First-principles data

La2CuAlSe5 (Cmc21) | DFT (r2SCAN) | cell volume V (Z = 4): 873.4 Å³
Ir2NiGa (P4/mmm) | DFT (r2SCAN) | conventional cell volume (Z = 1): 52.14 Å³
BBr3 (P63/m) | r2SCAN+rVV10 | unit cell volume: 237.6 Å³ | number of formula units Z: 2
ZrAgIn2 (P4/mmm) | hybrid DFT (HSE06) | conventional cell volume (Z = 1): 83.25 Å³ | volume per atom: 20.81 Å³
NiSnV2O8 (C2/m) | DFT (PBE) | unit cell volume: 308.2 Å³ | number of atoms in the cell: 24
RhPd6Pt2 (Immm) | DFT (r2SCAN) | unit-cell volume: 267.2 Å³ | number of formula units Z: 2 | volume per atom: 14.84 Å³
ScGaAl2P4 (P4/mmm) | GFN1-xTB (tight binding) | unit cell volume: 136.4 Å³ | number of formula units Z: 1
CaMg2PdPt (Cmcm) | hybrid DFT (HSE06) | cell volume (20 atoms): 417.0 Å³ | volume per atom: 20.85 Å³
2H-CuInO2 (P6_3/mmc) | r2SCAN+D3(BJ) | unit cell volume: 108.3 Å³ | number of atoms in the cell: 8
Na (Im-3m) | DFT (r2SCAN) | cell volume V: 77.33 Å³ | number of atoms in the cell: 2
marcasite-type RuSb2 | TPSS | conventional cell volume: 128.4 Å³ | number of formula units Z: 2
Rb3FeH6 (Fm-3m) | B1WC | unit cell volume (Z = 4): 612.4 Å³
ScCuGe (P-62m) | DFT (r2SCAN) | unit-cell volume (Z = 3): 144.9 Å³
(SF3)(BF4) (Pnma) | r2SCAN+rVV10 | unit cell volume: 442.4 Å³ | number of atoms in the cell: 36
Bi12GeO20 (I23) | r2SCAN+rVV10 | cell volume (Z = 2): 1034 Å³
KSb5S8 (Pc) | rVV10 | cell volume (56 atoms): 1494 Å³ | volume per atom: 26.67 Å³
Al5N4P (I-4m2) | vdW-DF2 | cell volume (Z = 2): 252.9 Å³ | volume per atom: 12.64 Å³
RhCo3Ni (Imm2) | DFT (PBEsol) | cell volume (10 atoms): 111.0 Å³ | volume per atom: 11.10 Å³
Pt4Sn5 (P6_3/mmc) | DFT (r2SCAN) | unit cell volume: 379.1 Å³ | number of formula units Z: 2
Mg2FeIr5B2 (P4/mbm) | DFT (r2SCAN) | conventional cell volume (20 atoms): 256.6 Å³ | volume per atom: 12.83 Å³
KTi5O8 (Cm) | DFT (r2SCAN) | unit cell volume: 684.3 Å³ | number of formula units Z: 4
Mg3Zn3SSe2Te3 (Pm) | DFT (PBEsol) | conventional cell volume: 318.7 Å³ | number of atoms in the cell: 12
ZrIr (Pm-3m) | r2SCAN+rVV10 | conventional cell volume (2 atoms): 35.40 Å³
Ca5IrGe2 (Fmmm) | DFT (r2SCAN) | volume of the unit cell (64 atoms): 1698 Å³ | volume per atom: 26.53 Å³
alpha-MoO3 | r2SCAN+rVV10 | unit cell volume: 197.8 Å³ | number of atoms in the cell: 16
Tl3Co4F13 (I4/mmm) | DFT (r2SCAN) | volume of the conventional unit cell: 533.6 Å³ | number of formula units Z: 2 | volume per atom: 13.34 Å³
GdAl2 (Fd-3m) | hybrid DFT (HSE06) | volume of the unit cell: 494.2 Å³ | number of atoms in the cell: 24
ZrC2 (P6/mmm) | DFT (r2SCAN) | conventional cell volume: 29.54 Å³ | number of atoms in the cell: 3 | volume per atom: 9.846 Å³
bct Sn (I4/mmm) | r2SCAN+SOC | volume of the conventional unit cell: 54.44 Å³ | number of atoms in the cell: 2 | volume per atom: 27.22 Å³
Sr4S3O (C2/m) | PET-MAD-S 1.6 (machine-learned potential) | unit cell volume: 397.9 Å³ | number of atoms in the cell: 16
Sc5S6 (C2/m) | DFT (r2SCAN) | unit cell volume (Z = 2): 419.8 Å³
ZnS (Pm-3m) | DFT (r2SCAN) | conventional cell volume: 32.03 Å³ | number of atoms in the cell: 2 | volume per atom: 16.01 Å³